Simulation summary

Calculations on MoReSe8VW (Pmm2, #25) with PBEsol+DMFT yield an electronic specific heat coefficient of 17.15 mJ/(mol K²).